Q: What does HSE06 + SOC give for holes in tetragonal Ti2ReB2 (P4/mbm, No. 127)?
A: The Seebeck coefficient at 300 K (doping 1e+18 per cm³) is 7 μV/K, the Seebeck coefficient at 300 K (doping 1e+19 per cm³) is 7 μV/K, the Seebeck coefficient at 300 K (doping 1e+20 per cm³) is 7 μV/K and the Seebeck coefficient at 300 K (doping 1e+21 per cm³) is 7 μV/K.

Q: What does r²SCAN + SOC give for electrons in Sr2Si5N8 (Pmn21)?
A: The Seebeck coefficient at 300 K (doping 1e+18 per cm³) is -612 μV/K, the Seebeck coefficient at 300 K (doping 1e+19 per cm³) is -415 μV/K, the Seebeck coefficient at 300 K (doping 1e+20 per cm³) is -227 μV/K and the Seebeck coefficient at 300 K (doping 1e+21 per cm³) is -75 μV/K.

Q: What does HSE06 + SOC give for holes in tetragonal Hg2GeSiP4 (I-4, No. 82)?
A: The Seebeck coefficient at 300 K (doping 1e+18 per cm³) is 397 μV/K, the Seebeck coefficient at 300 K (doping 1e+19 per cm³) is 228 μV/K, the Seebeck coefficient at 300 K (doping 1e+20 per cm³) is 125 μV/K and the Seebeck coefficient at 300 K (doping 1e+21 per cm³) is 53 μV/K.

Task: estimate the HSE06 + SOC result for electrons in Hg3ZnS4 (P-43m).
Answer: Seebeck coefficient at 300 K (doping 1e+18 per cm³) -208 μV/K and Seebeck coefficient at 300 K (doping 1e+19 per cm³) -70 μV/K

Task: estimate the HSE06 + SOC result for electrons in the conduction band of tetragonal Hg4Te2SeS (I-42m, No. 121).
Answer: Seebeck coefficient at 300 K (doping 1e+18 per cm³) -84 μV/K and Seebeck coefficient at 300 K (doping 1e+19 per cm³) -55 μV/K

Q: What does r²SCAN + SOC give for electrons in the conduction band of monoclinic BaVO2(AsO4) (P21/c, No. 14) (remark: The electrons are so heavy that they may hop rather than move in bands, which the calculation assumes)?
A: The Seebeck coefficient at 300 K (doping 1e+18 per cm³) is -743 μV/K, the Seebeck coefficient at 300 K (doping 1e+19 per cm³) is -544 μV/K, the Seebeck coefficient at 300 K (doping 1e+20 per cm³) is -346 μV/K and the Seebeck coefficient at 300 K (doping 1e+21 per cm³) is -144 μV/K.

Q: What does r²SCAN + SOC give for electrons in the conduction band of rhombohedral GaAlF6 (R-3, No. 148)?
A: The Seebeck coefficient at 300 K (doping 1e+18 per cm³) is -423 μV/K, the Seebeck coefficient at 300 K (doping 1e+19 per cm³) is -231 μV/K and the Seebeck coefficient at 300 K (doping 1e+20 per cm³) is -78 μV/K.

Task: estimate the r²SCAN + SOC result for holes in orthorhombic CaBr2.
Answer: Seebeck coefficient at 300 K (doping 1e+18 per cm³) 508 μV/K, Seebeck coefficient at 300 K (doping 1e+19 per cm³) 314 μV/K, Seebeck coefficient at 300 K (doping 1e+20 per cm³) 146 μV/K and Seebeck coefficient at 300 K (doping 1e+21 per cm³) 90 μV/K

Q: What does HSE06 give for electrons in TmAl3(BO3)4 (R32)?
A: The Seebeck coefficient at 300 K (doping 1e+18 per cm³) is -659 μV/K, the Seebeck coefficient at 300 K (doping 1e+19 per cm³) is -462 μV/K, the Seebeck coefficient at 300 K (doping 1e+20 per cm³) is -268 μV/K and the Seebeck coefficient at 300 K (doping 1e+21 per cm³) is -102 μV/K.

Q: What does HSE06 + SOC give for holes in rhombohedral BiAlF6 (R-3, No. 148) (remark: The holes are so heavy that they may hop rather than move in bands, which the calculation assumes)?
A: The Seebeck coefficient at 300 K (doping 1e+18 per cm³) is 751 μV/K, the Seebeck coefficient at 300 K (doping 1e+19 per cm³) is 552 μV/K, the Seebeck coefficient at 300 K (doping 1e+20 per cm³) is 355 μV/K and the Seebeck coefficient at 300 K (doping 1e+21 per cm³) is 163 μV/K.

Task: estimate the r²SCAN + SOC result for electrons in the conduction band of rhombohedral KNO3 (R3m, No. 160).
Answer: Seebeck coefficient at 300 K (doping 1e+18 per cm³) -643 μV/K, Seebeck coefficient at 300 K (doping 1e+19 per cm³) -446 μV/K, Seebeck coefficient at 300 K (doping 1e+20 per cm³) -252 μV/K and Seebeck coefficient at 300 K (doping 1e+21 per cm³) -89 μV/K

Q: What does HSE06 + SOC give for holes in liberite (Li2BeSiO4)?
A: The Seebeck coefficient at 300 K (doping 1e+18 per cm³) is 670 μV/K, the Seebeck coefficient at 300 K (doping 1e+19 per cm³) is 472 μV/K, the Seebeck coefficient at 300 K (doping 1e+20 per cm³) is 281 μV/K and the Seebeck coefficient at 300 K (doping 1e+21 per cm³) is 133 μV/K.

Task: estimate the r²SCAN + SOC result for electrons in the conduction band of cubic Cd4Al6O12Te (I-43m, No. 217).
Answer: Seebeck coefficient at 300 K (doping 1e+18 per cm³) -358 μV/K, Seebeck coefficient at 300 K (doping 1e+19 per cm³) -173 μV/K and Seebeck coefficient at 300 K (doping 1e+20 per cm³) -50 μV/K

Q: What does HSE06 + SOC give for electrons in the conduction band of orthorhombic ThReB4 (Cmmm, No. 65)?
A: The Seebeck coefficient at 300 K (doping 1e+18 per cm³) is -4 μV/K, the Seebeck coefficient at 300 K (doping 1e+19 per cm³) is -4 μV/K, the Seebeck coefficient at 300 K (doping 1e+20 per cm³) is -4 μV/K and the Seebeck coefficient at 300 K (doping 1e+21 per cm³) is -4 μV/K.

Q: What does r²SCAN + SOC give for holes in orthorhombic Na2PtO3 (Fddd, No. 70)?
A: The Seebeck coefficient at 300 K (doping 1e+18 per cm³) is 705 μV/K, the Seebeck coefficient at 300 K (doping 1e+19 per cm³) is 507 μV/K, the Seebeck coefficient at 300 K (doping 1e+20 per cm³) is 311 μV/K and the Seebeck coefficient at 300 K (doping 1e+21 per cm³) is 132 μV/K.

Q: What does HSE06 + SOC give for holes in SrCuSbOSe2 (P21/m)?
A: The Seebeck coefficient at 300 K (doping 1e+18 per cm³) is 662 μV/K, the Seebeck coefficient at 300 K (doping 1e+19 per cm³) is 464 μV/K, the Seebeck coefficient at 300 K (doping 1e+20 per cm³) is 266 μV/K and the Seebeck coefficient at 300 K (doping 1e+21 per cm³) is 85 μV/K.

Q: What does r²SCAN + SOC give for electrons in the conduction band of orthorhombic CaAgVO4 (Pnma, No. 62)?
A: The Seebeck coefficient at 300 K (doping 1e+18 per cm³) is -607 μV/K, the Seebeck coefficient at 300 K (doping 1e+19 per cm³) is -409 μV/K, the Seebeck coefficient at 300 K (doping 1e+20 per cm³) is -218 μV/K and the Seebeck coefficient at 300 K (doping 1e+21 per cm³) is -70 μV/K.

Q: What does r²SCAN + SOC give for electrons in the conduction band of orthorhombic CsCuS4 (P212121, No. 19)?
A: The Seebeck coefficient at 300 K (doping 1e+18 per cm³) is -756 μV/K, the Seebeck coefficient at 300 K (doping 1e+19 per cm³) is -557 μV/K, the Seebeck coefficient at 300 K (doping 1e+20 per cm³) is -358 μV/K and the Seebeck coefficient at 300 K (doping 1e+21 per cm³) is -155 μV/K.

Task: estimate the HSE06 + SOC result for holes in monoclinic AlCl3 (C2/m, No. 12).
Answer: Seebeck coefficient at 300 K (doping 1e+18 per cm³) 610 μV/K, Seebeck coefficient at 300 K (doping 1e+19 per cm³) 414 μV/K, Seebeck coefficient at 300 K (doping 1e+20 per cm³) 238 μV/K and Seebeck coefficient at 300 K (doping 1e+21 per cm³) 131 μV/K

Task: estimate the r²SCAN + SOC result for holes in SrSb2 (P21/m) (remark: The undoped crystal's own electrons and holes change the coefficient by 10 μV/K or more up to 10¹⁹ per cm³ at 300 K, up to 10²⁰ at 600 K and up to 10²⁰ at 900 K, and the second set's often at heavier doping and lower temperature too. Those values, of which some even have their sign reversed, hang on the gap, and on giving electrons and holes the same relaxation time. r2SCAN usually makes a gap too narrow. HSE06 gives these bands a gap of 0.07 eV).
Answer: Seebeck coefficient at 300 K (doping 1e+18 per cm³) 12 μV/K, Seebeck coefficient at 300 K (doping 1e+19 per cm³) 128 μV/K, Seebeck coefficient at 300 K (doping 1e+20 per cm³) 92 μV/K and Seebeck coefficient at 300 K (doping 1e+21 per cm³) 26 μV/K

Q: What does r²SCAN + SOC give for holes in triclinic Cd(CH4N2S)2(SCN)2·2H2O (P-1, No. 2) (remark: The holes are so heavy that they may hop rather than move in bands, which the calculation assumes)?
A: The Seebeck coefficient at 300 K (doping 1e+18 per cm³) is 695 μV/K, the Seebeck coefficient at 300 K (doping 1e+19 per cm³) is 496 μV/K, the Seebeck coefficient at 300 K (doping 1e+20 per cm³) is 298 μV/K and the Seebeck coefficient at 300 K (doping 1e+21 per cm³) is 103 μV/K.

Task: estimate the HSE06 + SOC result for holes in tetragonal GaTaO4 (I41md, No. 109).
Answer: Seebeck coefficient at 300 K (doping 1e+18 per cm³) 571 μV/K, Seebeck coefficient at 300 K (doping 1e+19 per cm³) 374 μV/K, Seebeck coefficient at 300 K (doping 1e+20 per cm³) 186 μV/K and Seebeck coefficient at 300 K (doping 1e+21 per cm³) 54 μV/K

Task: estimate the r²SCAN + SOC result for holes in B20 RuSi (remark: The undoped crystal's own electrons and holes change the coefficient by 10 μV/K or more up to 10¹⁹ per cm³ at 300 K, up to 10²¹ at 600 K and up to 10²¹ at 900 K, and the second set's often at heavier doping and lower temperature too. Those values, of which some even have their sign reversed, hang on the gap, and on giving electrons and holes the same relaxation time. HSE06 gives these bands a gap of 0.64 eV).
Answer: Seebeck coefficient at 300 K (doping 1e+18 per cm³) -84 μV/K, Seebeck coefficient at 300 K (doping 1e+19 per cm³) 160 μV/K, Seebeck coefficient at 300 K (doping 1e+20 per cm³) 278 μV/K and Seebeck coefficient at 300 K (doping 1e+21 per cm³) 131 μV/K

Q: What does r²SCAN + SOC give for electrons in K5La4Si4O16F (I-4) (remark: The electrons are so heavy that they may hop rather than move in bands, which the calculation assumes)?
A: The Seebeck coefficient at 300 K (doping 1e+18 per cm³) is -796 μV/K, the Seebeck coefficient at 300 K (doping 1e+19 per cm³) is -597 μV/K, the Seebeck coefficient at 300 K (doping 1e+20 per cm³) is -399 μV/K and the Seebeck coefficient at 300 K (doping 1e+21 per cm³) is -200 μV/K.

Q: What does r²SCAN + SOC give for holes in half-Heusler TiPdSn (remark: The undoped crystal's own electrons and holes change the coefficient by 10 μV/K or more up to 10¹⁹ per cm³ at 600 K and up to 10²⁰ at 900 K, and the second set's often at heavier doping and lower temperature too. Those values, of which some even have their sign reversed, hang on the gap, and on giving electrons and holes the same relaxation time. HSE06 gives these bands a gap of 0.71 eV)?
A: The Seebeck coefficient at 300 K (doping 1e+18 per cm³) is 636 μV/K, the Seebeck coefficient at 300 K (doping 1e+19 per cm³) is 438 μV/K, the Seebeck coefficient at 300 K (doping 1e+20 per cm³) is 246 μV/K and the Seebeck coefficient at 300 K (doping 1e+21 per cm³) is 93 μV/K.

Q: What does HSE06 + SOC give for electrons in Cu2In2Se3S (C2)?
A: The Seebeck coefficient at 300 K (doping 1e+18 per cm³) is -205 μV/K, the Seebeck coefficient at 300 K (doping 1e+19 per cm³) is -69 μV/K and the Seebeck coefficient at 300 K (doping 1e+20 per cm³) is -22 μV/K.

Task: estimate the HSE06 + SOC result for holes in orthorhombic BaSc2S4 (Pnma, No. 62).
Answer: Seebeck coefficient at 300 K (doping 1e+18 per cm³) 488 μV/K, Seebeck coefficient at 300 K (doping 1e+19 per cm³) 293 μV/K, Seebeck coefficient at 300 K (doping 1e+20 per cm³) 128 μV/K and Seebeck coefficient at 300 K (doping 1e+21 per cm³) 44 μV/K

Task: estimate the HSE06 + SOC result for holes in orthorhombic Ca3P4 (Fdd2, No. 43).
Answer: Seebeck coefficient at 300 K (doping 1e+18 per cm³) 659 μV/K, Seebeck coefficient at 300 K (doping 1e+19 per cm³) 461 μV/K, Seebeck coefficient at 300 K (doping 1e+20 per cm³) 265 μV/K and Seebeck coefficient at 300 K (doping 1e+21 per cm³) 79 μV/K

Q: What does HSE06 + SOC give for electrons in the conduction band of orthorhombic BaAl2Si3O4N4 (Cmc21, No. 36)?
A: The Seebeck coefficient at 300 K (doping 1e+18 per cm³) is -419 μV/K, the Seebeck coefficient at 300 K (doping 1e+19 per cm³) is -227 μV/K and the Seebeck coefficient at 300 K (doping 1e+20 per cm³) is -76 μV/K.

Task: estimate the r²SCAN + SOC result for holes in orthorhombic PbPdO2 (Imma, No. 74) (remark: The undoped crystal's own electrons and holes change the coefficient by 10 μV/K or more up to 10¹⁹ per cm³ at 300 K, up to 10²⁰ at 600 K and up to 10²⁰ at 900 K, and the second set's often at heavier doping and lower temperature too. Those values hang on the overlap, and on giving electrons and holes the same relaxation time. r2SCAN can close a real gap. HSE06 gives these bands a gap of 0.94 eV).
Answer: Seebeck coefficient at 300 K (doping 1e+18 per cm³) 39 μV/K, Seebeck coefficient at 300 K (doping 1e+19 per cm³) 77 μV/K and Seebeck coefficient at 300 K (doping 1e+20 per cm³) 61 μV/K

Q: What does HSE06 + SOC give for electrons in the conduction band of monoclinic CaZnAs (C2/m, No. 12)?
A: The Seebeck coefficient at 300 K (doping 1e+18 per cm³) is -433 μV/K, the Seebeck coefficient at 300 K (doping 1e+19 per cm³) is -238 μV/K, the Seebeck coefficient at 300 K (doping 1e+20 per cm³) is -78 μV/K and the Seebeck coefficient at 300 K (doping 1e+21 per cm³) is -65 μV/K.

Q: What does r²SCAN + SOC give for holes in C14 HfAl2 (P63/mmc) (remark: The undoped crystal's own electrons and holes change the coefficient by 10 μV/K or more up to 10²¹ per cm³ at 300 K, up to 10²¹ at 600 K and up to 10²¹ at 900 K, and the second set's often at heavier doping and lower temperature too. Those values, of which some even have their sign reversed, hang on the overlap, and on giving electrons and holes the same relaxation time. HSE06 gives these bands no gap)?
A: The Seebeck coefficient at 300 K (doping 1e+18 per cm³) is -11 μV/K, the Seebeck coefficient at 300 K (doping 1e+19 per cm³) is -11 μV/K, the Seebeck coefficient at 300 K (doping 1e+20 per cm³) is -7 μV/K and the Seebeck coefficient at 300 K (doping 1e+21 per cm³) is 38 μV/K.